DFT results

Calculations on ytterbium scandium indium oxide (Yb₂ScInO) (space group P4/mmm) with PBEsol+U yield a unit cell volume of 96.43 Å³, a number of formula units Z of 1 and a volume per atom of 19.29 Å³. Calculations on Ge1 In1 K1 O6 Si1 (space group C2) with DFT-HSE06 yield a unit cell volume (Z = 4) of 518.0 Å³ and a volume per atom of 12.95 Å³. With revPBE+D3(BJ), we obtain for cadmium magnesium telluride (CdMgTe₂) (space group I4̄2d) a unit cell volume of 536.8 Å³, a number of formula units Z of 4 and a volume per atom of 33.55 Å³. With PET-MAD-S 1.6 (machine-learned potential), we obtain for yttrium niobium vanadium oxide (Y₂NbVO₈) (space group I4̄) a unit cell volume (24 atoms) of 292.5 Å³. With DFT-r2SCAN, we obtain for CaMg2P2 (space group P-3m1) a unit cell volume of 108.0 Å³ and a number of formula units Z of 1. Calculations on Pt8PdAl2 (space group C2/m) with DFT-r2SCAN yield a unit cell volume (22 atoms) of 328.3 Å³. With DFT-HSE06, we obtain for Mg3ZnSeS2Te (space group Fmm2) a unit cell volume of 1607 Å³ and a number of atoms in the cell of 64. Calculations on Hf₂Cr intermetallic (space group C2/m) with DFT-HSE06 yield a unit cell volume (12 atoms) of 221.9 Å³ and a volume per atom of 18.49 Å³. Calculations on C1 F2 N1 Sc3 (space group R3m) with r2SCAN+rVV10 yield a unit cell volume (hexagonal axes) of 253.3 Å³, a number of atoms in the cell of 21 and a volume per atom of 12.06 Å³. Calculations on Zr₆Mn₇Al₁₆ intermetallic (space group Fm3̄m) with DFT-PBE yield a unit cell volume of 1862 Å³ and a number of formula units Z of 4. Calculations on iridium cobalt zinc boride (Ir₉Co₂Zn₆B₅) (space group Pmm2) with DFT-PBE yield a unit cell volume (Z = 1) of 272.8 Å³ and a volume per atom of 12.40 Å³. Calculations on Br1 Cl2 Na1 Sr1 (space group P6₃mc) with DFT-r2SCAN yield a unit cell volume (10 atoms) of 307.4 Å³. Calculations on neodymium telluride (Nd₃Te₄) (space group I4̄3d) with HSEsol yield a unit cell volume of 830.2 Å³ and a number of atoms in the cell of 28. Calculations on LaAcMgO4 (space group Cmcm) with DFT-r2SCAN yield a unit cell volume of 395.9 Å³, a number of formula units Z of 4 and a volume per atom of 14.14 Å³. Calculations on yttrium nitride (Y₂N) (space group P3̄m1) with DFT-HSE06 yield a unit cell volume (3 atoms) of 63.30 Å³. With r2SCAN+rVV10, we obtain for Ag8 Cd3 Mn1 S4 Sn4 Te12 (space group Pm) a unit cell volume of 974.7 Å³, a number of formula units Z of 1 and a volume per atom of 30.46 Å³. Calculations on titanium magnesium carbide (Ti₃MgC) (space group Pm3̄m) with DFT-r2SCAN yield a unit cell volume (5 atoms) of 76.76 Å³. Calculations on zinc sulfide (ZnS) (space group P4₂/mnm) with vdW-DF3-opt2 yield a unit cell volume (Z = 4) of 164.5 Å³ and a volume per atom of 20.56 Å³. With PBEsol+D3(BJ), we obtain for As2 Ca3 O8 (space group R3̄m) a unit cell volume (hexagonal axes, 39 atoms) of 477.6 Å³. With DFT-r2SCAN, we obtain for MnPd₃Ni₁₂ intermetallic (space group P4/mmm) a unit cell volume (Z = 1) of 185.8 Å³. Calculations on barium iron arsenide (Ba₃Fe₈As₈) (space group P4/mmm) with DFT-r2SCAN yield a unit cell volume of 425.4 Å³ and a number of formula units Z of 1. Calculations on Nb4Mo3Ru (space group Pmmm) with DFT-r2SCAN yield a unit cell volume (8 atoms) of 131.7 Å³. Calculations on LiNbTe2 (space group P63/mmc) with LAK yield a unit cell volume (8 atoms) of 193.1 Å³ and a volume per atom of 24.14 Å³. With DFT-HSE06, we obtain for barium manganese nitride (BaMn₂N₂) (space group I4/mmm) a unit cell volume (Z = 2) of 150.5 Å³.